Crystal, Space group, Method, Result, experiment
ordered Rb0.5Li0.5TlCl4, "R32, #155", HSE06, computed least direct gap 3.50 eV; computed band gap with spin-orbit coupling 3.43 eV; computed least direct gap with spin-orbit coupling 3.49 eV, -
As2Se2Te, "R-3m, #166", r2SCAN+rVV10, computed least direct gap 0.33 eV; computed band gap with spin-orbit coupling 0.30 eV, As2Se2Te (amorphous): optical gap 1.01 eV (optical absorption edge)
IMoSe, "F-43m, #216", HSE06, computed least direct gap 1.83 eV; computed band gap with spin-orbit coupling 1.66 eV; computed least direct gap with spin-orbit coupling 1.76 eV, -
Br6CuTcTl, "P312, #149", HSE06, computed least direct gap 1.21 eV, -
F6GeHg3Te2, "P-3m1, #164", HSE06, computed least direct gap 3.66 eV; computed band gap with spin-orbit coupling 3.25 eV; computed least direct gap with spin-orbit coupling 3.53 eV, -
As2Be2Mn2Te10Zn9, "P4_2/nmc, #137", HSE06, computed least direct gap 1.84 eV; computed band gap with spin-orbit coupling 1.56 eV, -
ordered In2Se2.5S0.5, "C2/m, #12", HSE06, computed least direct gap 0.53 eV; computed band gap with spin-orbit coupling 0.30 eV; computed least direct gap with spin-orbit coupling 0.48 eV, -
C11H15N3O4S, "P-1, #2", HSE06, computed least direct gap 3.33 eV; computed band gap with spin-orbit coupling 3.31 eV, -
zircon-type tantalum borate, -, HSE06, computed least direct gap 5.29 eV; computed band gap with spin-orbit coupling 5.25 eV; computed least direct gap with spin-orbit coupling 5.30 eV, -
beryllium iodide, "I4_1/acd, #142", r2SCAN0, computed least direct gap 6.12 eV, -
trigonal potassium fluorogermanate, -, HSE06, computed least direct gap 8.76 eV, -
C6H13Cl2CoN5O4, P-1, HSE06, computed least direct gap 3.04 eV, -